Computed values

1. Ni₂In₃ (space group P3̄m1), Fe atom occupying an In lattice site (11-fold site), 1 out of 18: LDA density of states within about 0.4 eV of the Fermi energy 0.445 states/eV per atom, spin polarization near the Fermi level -15.30 %, largest on-site spin moment 2.927 Bohr magnetons
2. BaAg₂MoS₄ (space group I222): HSE06 (remark: not the ground state) softest optical mode frequency at q = 0 (negative if unstable) 15.75 cm-1
3. Na₂LiHgCl₅ (space group Cmc2₁): r²SCAN+rVV10 calculated smallest same-k valence-to-conduction gap with SOC 2.94 eV
4. AgRhS₂ (space group R3̄m): r2SCAN bulk modulus B 98 GPa
5. Ba₂Mg₃Ag₂ (space group C2/m): r2SCAN atomic volume 30.5 Å³ per atom
6. antifluorite Na₂Se, N atom occupying a Se lattice site: HSE06 ε(+/2+) − E_v 0.47 eV, E_c − ε(+/2+) 2.58 eV, ε(0/+) − E_v 1.09 eV, E_c − ε(0/+) 1.95 eV, ε(−/0) − E_v 2.46 eV, E_c − ε(−/0) 0.59 eV
7. Sn₃O₄ (space group P4₂/mbc), electrons in the conduction band: r²SCAN+SOC (PF/τ)_max (300 K, abs(S) ≥ 100 μV/K) 2.3 ×10¹⁰ W/(m K² s), (PF/τ)_max (600 K, abs(S) ≥ 100 μV/K) 6.3 ×10¹⁰ W/(m K² s), (PF/τ)_max (900 K, abs(S) ≥ 100 μV/K) 21 ×10¹⁰ W/(m K² s)
8. Mg₂PtAg (space group Fm3̄m): r2SCAN bulk modulus B 101 GPa
9. PdPt₃ (space group Cmmm): r2SCAN ρλ product along the least favorable axis 4.80 ×10⁻¹⁶ Ω m², spin polarization of the current -6 %
10. amorphous Nb48Hf26Y20Zr6 oxide: r²SCAN+rVV10 (remark: a learned potential made the glass; this method failed its lab check; its conductivities tend to be low) AF thermal conductivity at 600 K 0.957 W/m·K
11. δ-Ni₂Si (001) on a cubic LaN (100) substrate: r²SCAN+rVV10 (remark: this method failed a lab check: work of separation) separation work 2.63 J/m^2
12. CuSiO₃ (space group Pmma): r²SCAN+U+rVV10 crystal density 4.16 g/cc, signed distance to the hull of all other phases (positive above) 35 meV/atom